barium hafnium oxide (Ba4Hf3O10) in I4/mmm, no. 139, Nb incorporated on the Hf sublattice (Nb_Hf), 2a site at (0, 0, 0) by r²SCAN with HSE06 band edges → acceptor ionization energy (0/−) 4.43 eV
C13H10N2O4 in P-1, no. 2 by r²SCAN+rVV10 → stiffness coefficient c45 -0.4 GPa, stiffness coefficient c46 -0.1 GPa, stiffness coefficient c56 1.5 GPa
calcium lanthanum palladium oxide (CaLa2PdO6) in P21/c, no. 14 by r²SCAN → O 2p orbital occupancy per atom 4.9, mean energy of the filled oxygen 2p states measured from the valence band edge -2.06 eV
LaCuSn intermetallic in P63/mmc, no. 194 by HSE06 + spin-orbit coupling → S_undoped(600 K) with DOS scattering 13 μV K⁻¹, S_undoped(900 K) with DOS scattering 23 μV K⁻¹
copper aluminum chloride (CuAlCl4) in I-4, no. 82 by HSE06 → magnetic moment per atom 0.0 μ_B/atom
Ba3MnSn2O9 in P-3m1 by r²SCAN + spin-orbit coupling → magnetocrystalline anisotropy coefficient 0.0096 MJ/m³, MAE 0.012 meV per magnetic atom
bromellite (BeO), B incorporated on the Be sublattice next to an O vacancy (B_Be–V_O) by PBE0 (remark: B_Be–v_O(-5) can rearrange into a lower defect; B_Be–v_O(-5) is lower with its parts further apart; some electrons of B_Be–v_O(-5) may be the host's own; B_Be–v_O(-5) may not be converged; B_Be–v_O can rearrange into a lower defect) → binding energy Eb (energy cost of separating the pair) for (B_Be–V_O) (q = -5) from B_Be (q = -3) + V_O (q = -2) 0.56 eV
Al8Ga intermetallic in I4/mmm, no. 139 by OFR2 (remark: doubtful: it includes the strain energy of another functional's geometry) → formation energy per atom 0.0 eV per atom
LaAuZn2 in Amm2 by r²SCAN → N(EF) 0.52 per eV per atom
melt-quenched amorphous Se0.4Te0.39Ge0.21 by r²SCAN with HSE06's shift (remark: a learned potential made the glass; this method failed a lab check: Tauc gap, between like materials) → calculated E_Tauc 0.981 eV
CrGeSe3 in R-3, no. 148 by r²SCAN + spin-orbit coupling → spin magnetization μ₀M 0.31 T
gallium aluminum oxide (GaAl7O12) in R-3, no. 148 by r²SCAN+rVV10 → calculated electronic band gap 6.4 eV
Rb2CuV2O12P2 in P21/c, no. 14 by HSE06 → calculated electronic band gap 4.2 eV
TaNbRu intermetallic in P3m1, no. 156 by r²SCAN → imaginary part of the interband dielectric function at 0.5 eV 28, imaginary part of the interband dielectric function at 0.75 eV 31, imaginary part of the interband dielectric function at 1 eV 35, imaginary part of the interband dielectric function at 1.25 eV 41, imaginary part of the interband dielectric function at 1.5 eV 51, imaginary part of the interband dielectric function at 2 eV 45
Tl6PoO12 in R-3, no. 148 by r²SCAN → nearest-neighbour bond length d(Po–O) 2.05 Å, nearest-neighbour bond length d(Tl–O) 2.15 Å
Hg5S2Se2Te in R3m by PBEsol → polycrystalline shear modulus in the Voigt-Reuss-Hill approximation 14.08 GPa, modulus of elasticity (Hill average) 38.69 GPa, C11 70.91 GPa, C12 44.68 GPa, C13 36.42 GPa, C33 83.50 GPa